Computed values

PtAu5Zn8 in I-4, No. 82
functional: r²SCAN
permittivity at 633 nm (ε1): -25
permittivity at 633 nm (ε2): 17

BaZnBi3 in Pmn21, No. 31
functional: r²SCAN+rVV10
permittivity at 633 nm (ε1): -2.8
permittivity at 633 nm (ε2): 17

LaCuAlSi2 in I-4m2
functional: r²SCAN
permittivity at 633 nm (ε1): -1.8
permittivity at 633 nm (ε2): 19

Sr2Pt2Sn3 in C2/m
functional: r²SCAN
permittivity at 633 nm (ε1): -3.8
permittivity at 633 nm (ε2): 16

CaVRh2 in P4/mmm, No. 123
functional: r²SCAN
permittivity at 633 nm (ε1): 7.5
permittivity at 633 nm (ε2): 29

YAuGa6 in P4/mmm, No. 123
functional: r²SCAN
permittivity at 633 nm (ε1): -4.8
permittivity at 633 nm (ε2): 27

Hf2NiSi3 in Fmmm, No. 69
functional: r²SCAN
permittivity at 633 nm (ε1): 10
permittivity at 633 nm (ε2): 21

TiV3Ga2C2 in P3m1, No. 156
functional: r²SCAN
permittivity at 633 nm (ε1): 7.5
permittivity at 633 nm (ε2): 19

Ca2CuGe3 in P6/mmm, No. 191
functional: r²SCAN
permittivity at 633 nm (ε1): 15
permittivity at 633 nm (ε2): 15

CaHg3 in P63/mmc
functional: r²SCAN
permittivity at 633 nm (ε1): -7.7
permittivity at 633 nm (ε2): 19

BaCa2Pt2 in I4/mmm
functional: r²SCAN
permittivity at 633 nm (ε1): 0.11
permittivity at 633 nm (ε2): 9.6

SrNiCuIn in R3m, No. 160
functional: r²SCAN
permittivity at 633 nm (ε1): -4.4
permittivity at 633 nm (ε2): 9.3

Tl2Cu3Br8 in C2/m, No. 12
functional: r²SCAN+U+rVV10
permittivity at 633 nm (ε1): -0.04
permittivity at 633 nm (ε2): 3.9

Hf2Ni12P7 in P-6, No. 174
functional: r²SCAN
permittivity at 633 nm (ε1): 1.9
permittivity at 633 nm (ε2): 15

Hg2In2ClF in Pmc21, No. 26
functional: r²SCAN+rVV10
permittivity at 633 nm (ε1): 9.2
permittivity at 633 nm (ε2): 18

Ca2Ni4SnGe3 in P-4m2, No. 115
functional: r²SCAN
permittivity at 633 nm (ε1): -7.5
permittivity at 633 nm (ε2): 11

LaPd2Al4Si in P4/nmm
functional: r²SCAN
permittivity at 633 nm (ε1): 0.28
permittivity at 633 nm (ε2): 13

Sr2Pd4AgSb3 in P-4m2, No. 115
functional: r²SCAN
permittivity at 633 nm (ε1): -3.3
permittivity at 633 nm (ε2): 12

La3NiRh2In2Sn in Amm2, No. 38
functional: r²SCAN
permittivity at 633 nm (ε1): -0.44
permittivity at 633 nm (ε2): 21

Y4ZrAs5 in I4/m, No. 87
functional: r²SCAN
permittivity at 633 nm (ε1): 10
permittivity at 633 nm (ε2): 10

TiZn2Ga in P4/mmm
functional: r²SCAN
permittivity at 633 nm (ε1): 6.7
permittivity at 633 nm (ε2): 18

SrMgZnGa2 in I-4m2, No. 119
functional: r²SCAN
permittivity at 633 nm (ε1): 6.8
permittivity at 633 nm (ε2): 20

Sc4NiRh2Pd in R-3m, No. 166
functional: r²SCAN
permittivity at 633 nm (ε1): -4.5
permittivity at 633 nm (ε2): 8.7

ScMg3Cu8 in P3m1
functional: r²SCAN
permittivity at 633 nm (ε1): -13
permittivity at 633 nm (ε2): 16

Zr4Co4Si7 in I4/mmm, No. 139
functional: r²SCAN
permittivity at 633 nm (ε1): 4.9
permittivity at 633 nm (ε2): 16

Zr2Au6Zn in C2/m, No. 12
functional: r²SCAN
permittivity at 633 nm (ε1): 6.4
permittivity at 633 nm (ε2): 19

Ca5Pd2Ga in I4/mcm
functional: r²SCAN
permittivity at 633 nm (ε1): -8.4
permittivity at 633 nm (ε2): 12

CoZn7 in Fm-3m, No. 225
functional: r²SCAN
permittivity at 633 nm (ε1): -7.3
permittivity at 633 nm (ε2): 36

CuAu6Ga2 in C2/m, No. 12
functional: r²SCAN
permittivity at 633 nm (ε1): -16
permittivity at 633 nm (ε2): 13

SrY3Fe in Pm-3m
functional: r²SCAN
permittivity at 633 nm (ε1): -2.4
permittivity at 633 nm (ε2): 15

LaPd2GaGe in P4/nmm, No. 129
functional: r²SCAN
permittivity at 633 nm (ε1): -4.1
permittivity at 633 nm (ε2): 12

Ba2SnN2 in Cmce, No. 64
functional: r²SCAN
permittivity at 633 nm (ε1): 8.6
permittivity at 633 nm (ε2): 3.2